According to r²SCAN with HSE06's shift, a-(In2O3)0.869(WO3)0.131 (remark: a learned potential made the glass) has a calculated Tauc gap of 2.504 eV and a refractive index at 633 nm of 2.136. At the r²SCAN with HSE06's shift level, a-Ge35Sb14Se51 (remark: a learned potential made the glass; this method failed a lab check: Tauc gap, between like materials) shows a calculated Tauc gap of 0.926 eV. According to r²SCAN with HSE06's shift, amorphous Si53Na26Al21 oxide (remark: a learned potential made the glass) has a calculated Tauc gap of 6.262 eV and a refractive index at 633 nm of 1.495. At the r²SCAN with HSE06's shift level, a-Si0.53Al0.47O1.177N0.392 (remark: a learned potential made the glass) shows a calculated Tauc gap of 5.614 eV and a refractive index at 633 nm of 1.701. According to r²SCAN with HSE06's shift, a-Ge36As18Te46 (remark: a learned potential made the glass; this method failed a lab check: Tauc gap, between like materials) has a calculated Tauc gap of 0.521 eV. According to r²SCAN with HSE06's shift, a-Ge36Te28Se36 (remark: a learned potential made the glass; this method failed a lab check: Tauc gap, between like materials) has a calculated Tauc gap of 0.887 eV. At the r²SCAN with HSE06's shift level, a-(SiO2)0.919(B2O3)0.081 (remark: a learned potential made the glass) shows a calculated Tauc gap of 8.479 eV and a refractive index at 633 nm of 1.447. At the r²SCAN with HSE06's shift level, a-(ZrO2)0.46(TiO2)0.31(HfO2)0.16(Al2O3)0.07 (remark: a learned potential made the glass) shows a calculated Tauc gap of 4.304 eV and a refractive index at 633 nm of 2.218. At the r²SCAN with HSE06's shift level, a-(Al2O3)0.22(HfO2)0.427(ZrO2)0.354 (remark: a learned potential made the glass) shows a calculated Tauc gap of 5.38 eV and a refractive index at 633 nm of 2.001. According to r²SCAN with HSE06's shift, a-(La2O3)0.323(Nb2O5)0.29(SiO2)0.274(TeO2)0.113 (remark: a learned potential made the glass) has a calculated Tauc gap of 4.48 eV and a refractive index at 633 nm of 2.013. According to r²SCAN with HSE06's shift, amorphous As42Se58 (remark: a learned potential made the glass; this method failed a lab check: Tauc gap, between like materials) has a calculated Tauc gap of 1.601 eV. According to r²SCAN with HSE06's shift, a-(Al2O3)0.342(SiO2)0.658 (remark: a learned potential made the glass) has a calculated Tauc gap of 6.334 eV and a refractive index at 633 nm of 1.570. At the r²SCAN with HSE06's shift level, a-(La2O3)0.5(Al2O3)0.387(ZrO2)0.113 (remark: a learned potential made the glass) shows a calculated Tauc gap of 5.58 eV and a refractive index at 633 nm of 1.940. At the r²SCAN with HSE06's shift level, a-Ge39Sb23Te28Se10 (remark: a learned potential made the glass; this method failed a lab check: Tauc gap, between like materials) shows a calculated Tauc gap of 0.459 eV. At the r²SCAN with HSE06's shift level, amorphous Si67Ca33 oxide (remark: a learned potential made the glass) shows a calculated Tauc gap of 6.443 eV and a refractive index at 633 nm of 1.582. According to r²SCAN with HSE06's shift, a-Al0.55Hf0.45O1.255N0.314 (remark: a learned potential made the glass) has a calculated Tauc gap of 4.440 eV and a refractive index at 633 nm of 2.014. According to r²SCAN with HSE06's shift, a-(Ta2O5)0.3(Nb2O5)0.238(HfO2)0.277(GeO2)0.185 (remark: a learned potential made the glass) has a calculated Tauc gap of 4.412 eV and a refractive index at 633 nm of 2.067. According to r²SCAN with HSE06's shift, a-(Al2O3)0.439(HfO2)0.388(TiO2)0.173 (remark: a learned potential made the glass) has a calculated Tauc gap of 4.282 eV and a refractive index at 633 nm of 1.908. According to r²SCAN with HSE06's shift, a-(TiO2)0.71(HfO2)0.15(ZrO2)0.14 (remark: a learned potential made the glass) has a calculated Tauc gap of 4.178 eV and a refractive index at 633 nm of 2.345. At the r²SCAN with HSE06's shift level, a-(Al2O3)0.546(CaO)0.319(P2O5)0.134 (remark: a learned potential made the glass) shows a calculated Tauc gap of 5.988 eV and a refractive index at 633 nm of 1.627. According to r²SCAN with HSE06's shift, a-Ge19Te54Se27 (remark: a learned potential made the glass; this method failed a lab check: Tauc gap, between like materials) has a calculated Tauc gap of 0.935 eV. According to r²SCAN with HSE06's shift, a-Ge27Sb37Te36 (remark: a learned potential made the glass; this method failed a lab check: Tauc gap, between like materials) has a calculated Tauc gap of 0.347 eV. At the r²SCAN with HSE06's shift level, a-Ga7Ge35Se58 (remark: a learned potential made the glass; this method failed a lab check: Tauc gap, between like materials) shows a calculated Tauc gap of 1.279 eV. At the r²SCAN with HSE06's shift level, amorphous Hf89La11 oxynitride with 5% N (remark: a learned potential made the glass) shows a calculated Tauc gap of 4.716 eV and a refractive index at 633 nm of 2.122.